Computed values

Within r2SCAN+rVV10, BaTiAs$_2$ [Cmcm, #63] is found to have a calculated band gap E$_g$ of 0.00 eV.
Within r2SCAN+rVV10, ZnMn$_2$SiS$_5$ [P2$_1$/c, #14] is found to have a calculated density of 3.47 g/cc, a ΔE vs. competing phases of 80 meV/atom and an E$_{coh}$ of 4.10 eV/atom.
OsBr$_2$Cl$_6$ [P2$_1$/c, #14] was studied in r2SCAN+rVV10, where its atomic volume equals 27.6 Å^3/atom.
Within r2SCAN+rVV10, Fd-3m HfMo2(111) on P4/mmm TiAl(001) is found to have a work of interfacial separation of 5.31 J/m^2, a shortest nearest-neighbor distance across the interface of 2.59 Å and a CPD of 0.15 eV.